Crystal, Space group, System, Theory, Remark, Result, observed
LaPd2PtSi, I4mm, -, DFT (r2SCAN), -, convex hull distance ΔE_hull 0.0 meV atom⁻¹; cohesive energy Ec 5.51 eV atom⁻¹; DOS at the Fermi level 0.52 per eV per atom; Sommerfeld parameter γ from the bare DOS at EF 6.20 mJ/(mol K²); density 10.2 g/cm³; SOC-corrected formation energy -1.002 eV atom⁻¹, -
barium iron iridium oxide (Ba3FeIr2O9), "P63/mmc, #194", -, DFT (r2SCAN), -, convex hull distance ΔE_hull 0.0 meV atom⁻¹; cohesive energy Ec 5.37 eV atom⁻¹; DOS at the Fermi level 0.24 per eV per atom; Sommerfeld parameter γ from the bare DOS at EF 8.5 mJ/(mol K²); density 8.14 g/cm³; SOC-corrected formation energy -2.014 eV atom⁻¹, -
RuIrPd, P3m1, -, DFT (r2SCAN), -, convex hull distance ΔE_hull 51 meV atom⁻¹; cohesive energy Ec 5.82 eV atom⁻¹; DOS at the Fermi level 1.04 per eV per atom; Sommerfeld parameter γ from the bare DOS at EF 7.38 mJ/(mol K²); density 15.6 g/cm³; SOC-corrected formation energy 0.009 eV atom⁻¹, -
rubidium lithium vanadium sulfide (Rb2LiVS4), "Fddd, #70", -, r2SCAN+rVV10, -, vibrational entropy S_vib at T = 50 K 48.0 J/(mol K); vibrational entropy S_vib at T = 100 K 112.0 J/(mol K); vibrational entropy S_vib at T = 200 K 207.2 J/(mol K); vibrational entropy S_vib at T = 298 K 274.4 J/(mol K); vibrational entropy S_vib at T = 600 K 404.8 J/(mol K); vibrational entropy S_vib at T = 1000 K 504.0 J/(mol K), -
chalcopyrite BeGeN2, -, -, PET-OMAD-S (machine-learned potential), -, lowest zone-centre optic mode frequency (negative when imaginary) 253.1 cm⁻¹; mean linear thermal expansivity at room temperature 3.534 ppm/°C; overall Grueneisen parameter (T = 300 K) 0.771; constant-pressure heat capacity at room temperature 59.76 J/(mol K); absolute entropy at 298.15 K 43.28 J/(mol K), -
Sr2PtSn6 intermetallic, "P-3m1, #164", -, DFT (r2SCAN), -, convex hull distance ΔE_hull 60 meV atom⁻¹; cohesive energy Ec 3.71 eV atom⁻¹; DOS at the Fermi level 0.41 per eV per atom; Sommerfeld parameter γ from the bare DOS at EF 8.64 mJ/(mol K²); density 7.44 g/cm³; SOC-corrected formation energy -0.493 eV atom⁻¹, -
non-crystalline Zr77Ni9Ta6P8, -, -, DFT (r2SCAN), a learned potential made the glass, phonon entropy Sph (T = 300 K) 4.47 k_B per atom; zero-point vibrational energy 27.3 meV atom⁻¹, -
Rb3Zn2F9, R-3c, -, DFT (r2SCAN), -, convex hull distance ΔE_hull 42 meV atom⁻¹; cohesive energy Ec 3.36 eV atom⁻¹; DOS at the Fermi level 0.70 per eV per atom; Sommerfeld parameter γ from the bare DOS at EF 23.2 mJ/(mol K²); density 4.21 g/cm³, -
zinc indium gallium oxide (Zn4InGaO7), "P63/mmc, #194", -, DFT (r2SCAN), -, vibrational entropy S_vib at T = 50 K 18 J/(mol K); vibrational entropy S_vib at T = 100 K 68 J/(mol K); vibrational entropy S_vib at T = 200 K 176 J/(mol K); vibrational entropy S_vib at T = 298 K 268 J/(mol K); vibrational entropy S_vib at T = 600 K 465 J/(mol K); vibrational entropy S_vib at T = 1000 K 625 J/(mol K), -
CaPdIn, Pnma, -, DFT (r2SCAN), -, Cv (T = 50 K) 32.4 J/(mol K); Cv (T = 100 K) 57.9 J/(mol K); Cv (T = 200 K) 69.9 J/(mol K); Cv (T = 298 K) 72.6 J/(mol K); Cv (T = 600 K) 74.4 J/(mol K); Cv (T = 1000 K) 74.7 J/(mol K), -
Sc3IrGa3Si2, P-62m, -, DFT (r2SCAN), -, convex hull distance ΔE_hull 9 meV atom⁻¹; cohesive energy Ec 4.95 eV atom⁻¹; DOS at the Fermi level 0.24 per eV per atom; Sommerfeld parameter γ from the bare DOS at EF 5.04 mJ/(mol K²); density 6.47 g/cm³; SOC-corrected formation energy -0.827 eV atom⁻¹, -
cobalt nickel telluride (CoNiTe4), "C2/m, #12", -, PBEsol+DMFT, -, electronic specific heat coefficient 7.188 mJ/(mol K²), -
amorphous Ta62B26N6Nb6, -, -, DFT (r2SCAN), a learned potential made the glass, DOS at the Fermi level 0.49 per eV per atom; unrenormalised electronic heat capacity coefficient 1.4 ×10⁻⁴ k_B/K per atom, -
zinc-blende GaSb, F-43m, at 4 GPa, DFT (PBEsol), -, mean linear thermal expansivity at room temperature 3.314 ppm/°C; overall Grueneisen parameter (T = 300 K) 0.479; constant-pressure heat capacity at room temperature 47.24 J/(mol K); absolute entropy at 298.15 K 75.56 J/(mol K), "GaSb (F-43m) at ambient pressure: Grüneisen parameter = 0.75 (high-temperature value, thermal expansion), heat capacity = 48.5 J/(mol K) (298.15 K), standard entropy = 18.18 cal/(mol K) (298.15 K); GaSb (zincblende, F-43m) at ambient pressure: linear thermal expansion coefficient = 6.7 10⁻⁶/K"
cerium palladium silicide (Ce3Pd20Si6), "Fm-3m, #225", -, DFT (r2SCAN), -, convex hull distance ΔE_hull 0.0 meV atom⁻¹; cohesive energy Ec 5.01 eV atom⁻¹; DOS at the Fermi level 0.49 per eV per atom; Sommerfeld parameter γ from the bare DOS at EF 33.9 mJ/(mol K²); density 9.68 g/cm³, -
Ti2Co4GaAl intermetallic, "P4/mmm, #123", -, PBEsol+DMFT, -, electronic specific heat coefficient 32.160 mJ/(mol K²), -
PdRh3Ni intermetallic, "Cm, #8", -, PBEsol+DMFT, -, electronic specific heat coefficient 26.885 mJ/(mol K²), -
YPdSn2 intermetallic, "P4/nmm, #129", -, DFT (r2SCAN), -, convex hull distance ΔE_hull 54 meV atom⁻¹; cohesive energy Ec 4.38 eV atom⁻¹; DOS at the Fermi level 0.46 per eV per atom; Sommerfeld parameter γ from the bare DOS at EF 4.32 mJ/(mol K²); density 7.77 g/cm³; SOC-corrected formation energy -0.695 eV atom⁻¹, -
strontium calcium oxide (SrCa3O4), "R-3m, #166", -, "r2SCAN, quasi-harmonic to first order, at constant pressure, with the electrons' part, if any", -, r2SCAN isobaric heat capacity at room temperature 175.2 J/(mol K), -
La2YMg3Ir2Pt, "Amm2, #38", -, DFT (r2SCAN), -, convex hull distance ΔE_hull 0.0 meV atom⁻¹; cohesive energy Ec 4.89 eV atom⁻¹; DOS at the Fermi level 0.51 per eV per atom; Sommerfeld parameter γ from the bare DOS at EF 10.80 mJ/(mol K²); density 8.54 g/cm³; SOC-corrected formation energy -0.756 eV atom⁻¹, -
lanthanum tin nitride (La3SnN), "Pm-3m, #221", at: M, "a learned potential, harmonic, at constant volume, without any electrons' part, on a structure that the potential relaxed and DFT didn't", -, harmonic heat capacity at 298 K by a learned potential 118.0 J/(mol K), -
V2CP MAX phase, -, -, DFT (r2SCAN), -, convex hull distance ΔE_hull 0.0 meV atom⁻¹; cohesive energy Ec 5.87 eV atom⁻¹; DOS at the Fermi level 0.41 per eV per atom; Sommerfeld parameter γ from the bare DOS at EF 3.92 mJ/(mol K²); density 5.46 g/cm³, density = 5.38 g/cm³ (theoretical density from lattice parameters)
Sc8Fe2Al intermetallic, "C2/m, #12", -, DFT (r2SCAN), -, convex hull distance ΔE_hull 145 meV atom⁻¹; cohesive energy Ec 4.11 eV atom⁻¹; DOS at the Fermi level 0.64 per eV per atom; Sommerfeld parameter γ from the bare DOS at EF 16.7 mJ/(mol K²); density 3.50 g/cm³, -
LaFe2PN(100) surface, "Cmcm, #63", 3.7 Å thick layer, PBEsol+DMFT, -, electronic specific heat coefficient 22.495 mJ/(mol K²), -